FeRu2In [R-3m]
functional: MACE-MPA-0 (machine-learned potential)
cell volume (hexagonal axes, Z = 3): 182.3 Å³